We ran TPSS on NiRuSi (space group P4/nmm) (remark: another spin order may be lower) and found that its total spin moment per formula unit is 0.9 μB. We ran r2SCAN on CoH (space group P63mc) and found that its total spin moment per formula unit is 1.61 μB.